DFT results

| formula | space group | method | isobaric heat capacity Cp at room temperature (PBEsol) [J/(mol K)] |
|---|---|---|---|
| BaHgSbH | No. 156 | PBEsol, quasi-harmonic to first order, at constant pressure, with the electrons' part, if any | 84.8 |
| AgGaSiS4 | I-4 | PBEsol, quasi-harmonic to first order, at constant pressure, with the electrons' part, if any | 153.3 |
| Rb2NiBr6 | No. 225 | PBEsol, quasi-harmonic to first order, at constant pressure, with the electrons' part, if any | 233.1 |
| ScHfAl3C4 | No. 186 | PBEsol, quasi-harmonic to first order, at constant pressure, with the electrons' part, if any | 162.9 |
| Rh2Sb | Fm-3m | PBEsol, quasi-harmonic to first order, at constant pressure, with the electrons' part, if any | 72.3 |
| Li2NiPb | No. 216 | PBEsol, quasi-harmonic to first order, at constant pressure, with the electrons' part, if any | 93.2 |
| Hf2NbB4N | No. 194 | PBEsol, quasi-harmonic to first order, at constant pressure | 136.8 |
| TaNb4Sb2Te2 | No. 8 | PBEsol, quasi-harmonic to first order, at constant pressure, with the electrons' part, if any | 218.7 |
| LiAgTe | No. 129 | PBEsol, quasi-harmonic to first order, at constant pressure, with the electrons' part, if any | 76.2 |
| TaAs | No. 109 | PBEsol, quasi-harmonic to first order, at constant pressure | 47.0 |
| spinel MgSc2S4 | - | PBEsol, quasi-harmonic to first order, at constant pressure, with the electrons' part, if any | 157.5 |
| cubic Ti2C | - | PBEsol, quasi-harmonic to first order, at constant pressure, with the electrons' part, if any | 57.0 |